{"compound": "AuAlS2", "space_group": "C2/c", "system": "(0 0 1) surface, 8.8 Å thin film", "method": "HSE12s", "calculated energy gap [eV]": 2.93}
{"compound": "Cs2Fe(SO4)2·6H2O", "space_group": "P21/c", "method": "r²SCAN+U", "incompressibility [GPa]": 26}
{"compound": "alpha-PbO2-type GeO2", "system": "strained +1.5% in shear between [010] and [100]", "experiment": "unstrained GeO2 (rutile, P42/mnm): highest zone-centre phonon 870 cm⁻¹ (B2g Raman)", "method": "r²SCAN+D3(BJ)-ATM", "remark": "without LO-TO splitting", "highest optical phonon frequency at Γ [1/cm]": 828}
{"compound": "ScInSe3", "space_group": "Cmc21", "method": "HSE06 with spin–orbit coupling", "electrical conductivity per relaxation time σ/τ of the undoped material at 600 K [×10¹⁸ per Ω m s]": 3e-05, "electrical conductivity per relaxation time σ/τ of the undoped material at 900 K [×10¹⁸ per Ω m s]": 0.0033}
{"compound": "Y6Ru5Pd", "space_group": "Immm", "method": "r²SCAN", "bare intraband plasma frequency ħω_p [eV]": 5.27, "minimum principal-axis bare plasma energy ħω_p,min [eV]": 4.89, "lowest plasmon energy [eV]": 11.40, "quasi-static Q_LSPR (−ε_1/ε_2) at 633 nm": 0.27, "fraction of incident sunlight absorbed by an opaque specimen [%]": 41, "daylight transmittance of a 10 nm film [%]": 39}
{"compound": "LiCaPuF8", "space_group": "C2", "method": "r²SCAN shifted to the HSE06 gap", "index of refraction at 589 nm along a principal axis tilted 25° from a": 1.64, "refractive index at 589 nm at 62° to the c axis": 1.70, "refractive index n along [010] at λ = 589 nm": 1.71}
{"compound": "Sr2Au4AlSn3", "space_group": "P-4m2", "method": "r²SCAN", "Drude plasma energy ħΩ_p [eV]": 5.28, "root mean square (RMS) electron velocity on the Fermi surface [×10⁵ m/s]": 8.27, "resistivity–mean free path product (ρλ) [×10⁻¹⁶ Ω m²]": 15.2, "plasma frequency along the direction where it is lowest [eV]": 4.98, "largest intraband plasma frequency [eV]": 5.42, "product of bulk resistivity and mean free path (ρ_0λ) along the optimal axis [×10⁻¹⁶ Ω m²]": 14.0}
{"compound": "Na(ClO2)F2", "space_group": "Cmcm", "method": "r²SCAN", "calculated direct band gap [eV]": 3.81}
{"compound": "NaPtO3", "space_group": "R-3", "method": "r²SCAN", "magnetization M [μ_B/atom]": 0.20}
{"compound": "CoNi3", "space_group": "P63/mmc", "method": "r²SCAN", "theoretical density [g/cm3]": 9.21, "formation energy with respect to competing phases [meV/atom]": 37, "E_coh [eV atom⁻¹]": 4.65, "DOS at E_F [per eV per atom]": 1.29}
{"compound": "ScRhF6", "space_group": "R-3", "system": "electrons as charge carriers", "method": "PBEsol on HSE06 bands", "remark": "The power factor isn't converged with the carriers' mesh of wavevectors; At their thermal speed the carriers would travel less than 0.5 nm between collisions, so transport in bands, which the calculation assumes, doesn't hold", "energy of the highest-frequency phonon mode [meV]": 83}
{"compound": "GaAl2N3", "space_group": "Cm", "system": "C dopant on a N site, 2a (0.85, 0, 0.82)", "method": "r²SCAN with HSE06 band edges", "(0/-1) acceptor level above the valence band [eV]": 1.64, "(0/-1) acceptor level below the conduction band [eV]": 3.05}
{"compound": "ZnHfN2", "space_group": "P3m1", "system": "at 600 K", "method": "r²SCAN", "percentage ratio of third-order to harmonic forces under classical thermal sampling": 22, "percentage contribution of four-phonon processes to the scattering of heat-carrying phonons": 16, "wave-like tunneling share of κ_L in percent": 9}
{"compound": "PtPdTe2Se2", "space_group": "P21/c", "system": "(010) surface, 16.3 Å film", "method": "GGA-PBEsol", "surface energy γ [J/m2]": 0.44}
{"compound": "LiMgGaF6", "space_group": "P42nm", "method": "r²SCAN0", "high-frequency dielectric constant": 1.99, "frequency of the lowest Γ-point optical mode [1/cm]": 81, "frequency of the highest optical mode at the Γ point (LO–TO splitting included) [1/cm]": 645}
{"compound": "Hf3Co4Ge2Si2", "space_group": "C2/m", "system": "vanadium dopant on a Hf site (6-fold site), on 1 of 9 sublattice sites", "method": "MACE-MPA-0 (machine-learned potential)", "energy of substitution [eV]": 1.56}
{"compound": "Fe2ScMoO6", "space_group": "R3", "method": "r²SCAN+U", "spin-spiral stabilization energy relative to the most stable collinear configuration [meV per magnetic atom]": 7.4, "spin-spiral rotation angle per unit length [° per nm]": 161, "spin-spiral period [Å]": 22, "angle away from parallel or antiparallel alignment for the spiral's nearest rotating spins [deg]": 57}
{"compound": "BiAlS2", "space_group": "C2/c", "method": "r²SCAN", "remark": "metallic, and in good metals electrons carry most of the heat", "B/G ratio": 2.86, "longitudinal acoustic velocity [km/s]": 4.47, "sound velocity v_T (shear mode) [km/s]": 2.18, "mean sound speed [km/s]": 2.45, "Debye temperature T_D [K]": 260, "minimum lattice thermal conductivity κ_min [W/m-K]": 0.63}
{"compound": "ZnIn2Se2S2", "space_group": "P1", "system": "Fe on Zn's site, in the growth that favours it most", "method": "r²SCAN+rVV10 with HSE06 band edges", "formation energy in the +1 charge state with the Fermi level at the valence band maximum [eV]": -0.67, "formation energy in the 0 charge state with the Fermi level at the valence band maximum [eV]": 0.18, "formation energy in the -1 charge state with the Fermi level at the valence band maximum [eV]": 2.49}
{"compound": "C14H28Li4O20", "space_group": "P-1", "method": "HSE", "calculated direct band gap [eV]": 3.75, "calculated E_g^SOC [eV]": 3.74}
{"compound": "BeB2C2", "space_group": "Pbcn", "method": "HSE", "calculated direct band gap [eV]": 2.17}
{"compound": "4H-SiC with an a-Ge0.7Ti0.3O2 overlayer", "method": "dielectric-dependent PBE0", "remark": "a learned potential made the glass", "calculated E_g (insulator) [eV]": 6.812}
{"compound": "BiMnGaO5", "space_group": "Pbam", "method": "r²SCAN+U", "incompressibility [GPa]": 175}
{"compound": "Sn2Te3", "space_group": "Pnma", "method": "r²SCAN", "calculated energy gap [eV]": 0.00}